A Nb dopant on a Hf site (Nb_{Hf}) in non-crystalline Hf2Si2N2O5 was studied in HSE06 (remark: this method missed its lab check in oxides; a learned potential made the glass), where its standard deviation over sites of the vertical charge transition level above the VBM, charge +1 to 0 equals 0.13 eV, its standard deviation over sites of the vertical charge transition level above the VBM, charge 0 to +1 equals 0.44 eV and its standard deviation over sites of the vertical charge transition level above the VBM, charge -1 to 0 equals 0.38 eV.
A C dopant on an O site (C_{O}) in non-crystalline Al2SiO5 was studied in HSE06 (remark: this method missed its lab check; a learned potential made the glass; HSE06 spreads holes too much in silica), where its standard deviation over sites of the vertical charge transition level above the VBM, charge +2 to +1 equals 0.63 eV, its standard deviation over sites of the vertical charge transition level above the VBM, charge +1 to 0 equals 0.22 eV, its standard deviation over sites of the vertical charge transition level above the VBM, charge 0 to +1 equals 0.27 eV, its standard deviation over sites of the vertical charge transition level above the VBM, charge 0 to -1 equals 0.81 eV, its standard deviation over sites of the vertical charge transition level above the VBM, charge -1 to 0 equals 0.48 eV and its standard deviation over sites of the vertical charge transition level above the VBM, charge -1 to -2 equals 0.67 eV.
Ca in an interstitial position (Ca_{i}) in non-crystalline Al2HfO5 was studied in HSE06 (remark: this method missed its lab check; a learned potential made the glass; only 2 of 6 sites gave a value), where its standard deviation over sites of the vertical charge transition level above the VBM, charge 0 to +1 equals 0.60 eV.
Within HSE06, an In dopant on a Ga site (In_{Ga}) in non-crystalline Ga2O3 (remark: this method missed its lab check; a learned potential made the glass; only 3 of 6 sites gave a value) is found to have a standard deviation over sites of the vertical charge transition level above the VBM, charge +1 to 0 of 0.17 eV and a standard deviation over sites of the vertical charge transition level above the VBM, charge -1 to 0 of 0.40 eV.